MnPt(CN)3 in P-1 was studied in r²SCAN, where its average volume per atom equals 14 Å^3/atom.
hcp tin was studied in revPBE, where its electronic DOS in a window of about ±0.2 eV centered on the Fermi energy equals 0.514 states/eV per atom.
Na2Li2Ag2S3 in Cmcm, No. 63 was studied in GGA-PBE, where its total magnetic moment per atom equals 0.0 Bohr magnetons per atom.
Ir3Sn7 in Im-3m, No. 229 was studied in PBEsol, quasi-harmonic to first order, where its PBEsol mean coefficient of linear thermal expansion (CLTE) between 300 and 1000 K equals 11.2 10⁻⁶/K, its direction-averaged linear CTE at 300 K from PBEsol equals 10.6 10⁻⁶/K, its PBEsol Grüneisen parameter γ at 300 K equals 2.05 and its (∂P/∂T)_V at 300 K from PBEsol equals 3.99 MPa/K.